First-principles data

Calculations on Hf5Te4 (space group I4/m, no. 87) with PBEsol yield a phonon energy below which half of the resistivity at 77 K lies of 10 meV.

Calculations on NaLiSe (space group Pnma) with r²SCAN yield a highest polar longitudinal frequency of 381 cm-1.

With r²SCAN and r²SCAN+rVV10, we obtain for LiAsF6·3H2O (space group P63mc, no. 186) (remark: signs depend on the cell's orientation) an ions' part of the Pockels coefficient (r33) of -1.54 pm/V, an ions' part of the Pockels coefficient (r13) of 0.43 pm/V and an ions' part of the Pockels coefficient (r51) of -0.34 pm/V.

Calculations on Sc3MnPd12 (space group P4/mmm, no. 123) with r²SCAN yield an electrons per atom (filled shells, Sc 3d) of 1.7, a band centre from the Fermi level (filled shells, Sc 3d) of -2.63 eV, an electrons per atom (filled shells, Mn 3d) of 5.4, a band centre from the Fermi level (filled shells, Mn 3d) of -2.99 eV, an electrons per atom (filled shells, Pd 4d) of 9.4 and a band centre from the Fermi level (filled shells, Pd 4d) of -2.73 eV.

With r²SCAN, we obtain for Sr2PtGa7 (space group P-4m2) a volume of 20.4 Å³ per atom.

Calculations on ordered ZnTe0.8Se0.2 (space group P3m1, no. 156) with r²SCAN + spin-orbit coupling (remark: The undoped crystal's own electrons and holes change the coefficient by 10 μV/K or more up to 10¹⁸ per cm³ at 900 K, and the second set's often at heavier doping and lower temperature too. Those values hang on the gap, and on giving electrons and holes the same relaxation time. r2SCAN usually makes a gap too narrow. HSE06 gives these bands a gap of 1.22 eV) yield a undoped conductivity over relaxation time (a, 600 K) of 0.0013 ×10¹⁸ per Ω m s and a undoped conductivity over relaxation time (a, 900 K) of 0.028 ×10¹⁸ per Ω m s.

With r²SCAN, we obtain for B1 NaH a vibrational free energy (50 K) of 83 meV/atom, a vibrational free energy (100 K) of 81 meV/atom, a vibrational free energy (200 K) of 72 meV/atom, a vibrational free energy (298 K) of 56 meV/atom, a vibrational free energy (600 K) of -25 meV/atom and a vibrational free energy (1000 K) of -185 meV/atom.

Calculations on Mn3C2 (space group Pnma, no. 62) with r²SCAN yield an elastic constant (C44) of 156 GPa, an elastic constant (C55) of 132 GPa and an elastic constant (C66) of 163 GPa.